We ran r2SCAN+rVV10 on trigonal Rb2PdC2 (P-3m1) and found that its density is 3.87 g cm⁻³, its formation energy with respect to competing phases is 6 meV/atom and its cohesive energy is 4.32 eV per atom.
When rhombohedral ordered Mg0.5Zn0.5O (R3m) ([11-20] axis strained uniaxially by +1.5%) is calculated with DFT (PBEsol), the unit-cell edge length a is 3.223 Å, the cell length c is 15.65 Å, the density is 4.257 g cm⁻³, the average distance from each atom to its closest neighbor is 1.969 Å, the minimum first-shell coordination distance d_min of Zn is 1.969 Å and the maximum distance from Zn to its first-shell neighbors is 1.987 Å.
We ran DFT (r2SCAN) on antifluorite K2O (Fm-3m) and found that its formation energy is -1.17 eV per atom. In the lab, K2O (Fm-3m) shows a formation enthalpy of -86.4 kcal/mol, or -1.25 eV/atom (anti-fluorite, 298 K).
When rhombohedral Mg2Cu3Zn (R-3m) is calculated with DFT (PBE), the density is 5.63 g cm⁻³, the formation energy with respect to competing phases is -9 meV/atom, the cohesive energy is 2.63 eV per atom and the density of states at the Fermi level is 0.39 per eV per atom.